Calculated properties

Formula & Symmetry & System & Method & Remark & Result \\
\hline
magnesium tin nitride (MgSnN2) & I-42d & point defect Li_Mg & r²SCAN with HSE06 band edges & - & zero phonon line (electron capture at charge 0) 1.35 eV; relaxation energy (electron capture at charge 0) 0.53 eV; mean phonon energy (electron capture at charge 0) 49 meV; lower bound on the Huang Rhys factor (electron capture at charge 0) 10.9; classical barrier to nonradiative capture (electron capture at charge 0) 0.32 eV; emission peak if radiative (electron capture at charge 0) 0.82 eV \\
Y3LaO6 & C2 & point defect N_O, 4c (0.16, 0.41, 0.02) & r²SCAN with HSE06 band edges & further charges may be stable & zero phonon line (electron capture at charge 0) 2.89 eV \\
Sr2Al6O11 & Pnnm & O vacancy, site 8h at 0.15 0.95 0.16 & DD-RSH-CAM & further charges may be stable & zero phonon line (hole capture at charge +1) 4.89 eV; relaxation energy (hole capture at charge +1) 2.08 eV; mean phonon energy (hole capture at charge +1) 62 meV; classical barrier to nonradiative capture (hole capture at charge +1) 0.95 eV; emission peak if radiative (hole capture at charge +1) 2.81 eV; emission width at 300 K (hole capture at charge +1) 0.92 eV \\
GaAl2As3 & Cc & Cr on Ga's site & r²SCAN with HSE06 band edges & - & zero phonon line (hole capture at charge -1) 1.15 eV; relaxation energy (hole capture at charge -1) 0.14 eV; mean phonon energy (hole capture at charge -1) 29 meV; lower bound on the Huang Rhys factor (hole capture at charge -1) 4.6; classical barrier to nonradiative capture (hole capture at charge -1) 1.90 eV; emission peak if radiative (hole capture at charge -1) 1.02 eV \\